Calculated properties

We ran GGA-PBEsol on L12 LaPd3 (space group Pm-3m) and found that its volume of the conventional unit cell (Z = 1) is 71.51 Å³.

When Pt4CuAl5 (space group P4/mmm) is calculated with GGA-PBEsol, the unit cell volume (Z = 1) is 141.5 Å³ and the volume per atom is 14.15 Å³.

We ran r²SCAN on Er2Ru3Ge5 (space group Ibam) and found that its unit cell volume is 691.6 Å³ and its number of formula units Z is 4.

When C₂Si₃Ta₂Zr₄ (space group C2) is calculated with GGA-PBEsol, the conventional cell volume is 363.7 Å³ and the number of formula units Z is 2.

When Al6GaP3As4 (space group R3m) is calculated with HSE, the conventional cell volume (hexagonal axes, 42 atoms) is 918.4 Å³.

When delta-TaN (space group Fm-3m) is calculated with SCAN, the volume of the unit cell is 84.15 Å³ and the number of formula units Z is 4.

We ran PET-MAD-S 1.6 (machine-learned potential) on AsGa₆P₂Sb₃ (space group P3m1) and found that its cell volume V (12 atoms) is 298.4 Å³.

When Sr4Sn2Se9 (space group Pbam) is calculated with r2SCAN+rVV10, the unit cell volume (Z = 4) is 1664 Å³.

When Co₂FeNi₆ (space group P-1) is calculated with GGA-PBEsol, the unit-cell volume (Z = 1) is 94.31 Å³.

We ran PET-OMAD-S (machine-learned potential) on Ga3PBi2 (space group P4/mmm) and found that its unit cell volume (6 atoms) is 131.4 Å³.

We ran MS2 on AlMg (space group P4/mmm) and found that its unit cell volume (2 atoms) is 37.69 Å³ and its volume per atom is 18.84 Å³.

When As₂In₃Sb (space group F222) is calculated with GGA-PBEsol, the cell volume V (24 atoms) is 727.6 Å³.